First-principles data

magnesium substitution for gallium at the NiAl(001)/GaAs(001) interface, 1.56×10¹⁴ per cm²
functional: hybrid DFT (HSE06)
remark: a lone dopant may differ; an idealized interface; the same calculation in r2SCAN failed its lab check on Si and Ge
electron SBH: 0.82 eV
p-type SBH: 0.53 eV

BiBa3O6 in P21/c, no. 14
functional: DFT (r2SCAN)
elastic stiffness constant C11: 122 GPa
elastic stiffness constant C12: 74.4 GPa
elastic stiffness constant C13: 63.0 GPa
elastic stiffness constant C22: 120 GPa
elastic stiffness constant C23: 54.4 GPa
elastic stiffness constant C33: 115 GPa

In4AuSb5 in R3m
functional: hybrid DFT (HSE06)
formation enthalpy: -0.1 eV/atom

Y2NiGe in P21/m, (010) surface, 6.1 Å film
functional: DFT (r2SCAN)
average nearest-neighbor distance: 2.660 angstrom
slab thickness between the outermost nuclei: 4.214 angstrom
shortest interatomic contact: 2.442 angstrom